Computed values

We ran DFT (PBEsol) on orthorhombic GaGeSc in Cmcm (on the lattice of ScSiGe) and found that its mean distance to the nearest neighbour is 2.690 Å and its mean distance from the Ga site to its 10 nearest neighbours is 2.758 Å.